[r2SCAN] Cu2ZnSiS4 [Pmn21]: unit cell volume (Z = 2) = 286.4 Å³
[r2SCAN] LaTi2Al4 [I4/mmm]: unit cell volume (14 atoms) = 270.1 Å³
[WC] silver zinc phosphate [I-4]: unit cell volume (Z = 2) = 196.2 Å³, volume per atom = 14.02 Å³
[LDA] BaMgAg2 [R-3m]: unit cell volume (hexagonal axes, Z = 3) = 314.2 Å³, volume per atom = 26.18 Å³
[r2SCAN] HfTiN2 [P4/mmm]: unit cell volume = 42.68 Å³, number of formula units Z = 1, volume per atom = 10.67 Å³
[PBE] w-indium nitride: unit cell volume (Z = 2) = 63.95 Å³
[MACE-MPA-0 (machine-learned potential)] Dy2CuGa [P4/mmm] (remark: not the ground state): unit cell volume = 87.55 Å³, number of atoms in the cell = 4
[rVV10] arsenic trioxide [C2]: unit cell volume (10 atoms) = 172.5 Å³
[r2SCAN] IrSiS [P21/c]: unit cell volume = 191.3 Å³, number of atoms in the cell = 12, volume per atom = 15.94 Å³
[vdW-DF3-opt1] SrMgSi [P42/mmc]: unit cell volume = 175.7 Å³, number of atoms in the cell = 6
[r2SCAN] CsNaHgS2 [I-4m2]: unit cell volume (10 atoms) = 280.9 Å³, volume per atom = 28.09 Å³
[r2SCAN] V4Fe5Ga [P4/mmm]: unit cell volume = 124.5 Å³, number of formula units Z = 1
[PBEsol] ZrTa2B3 [P-3m1]: unit cell volume (6 atoms) = 75.61 Å³, volume per atom = 12.60 Å³
[PBEsol+D3(BJ)] CaSnSeS [I-4m2]: unit cell volume = 383.8 Å³, number of atoms in the cell = 16, volume per atom = 23.99 Å³
[r2SCAN+rVV10] Mg2SnGeP4 [I-4]: unit cell volume = 372.8 Å³, number of formula units Z = 2
[AM05] MgRuCoSi [F-43m]: unit cell volume = 194.1 Å³, number of formula units Z = 4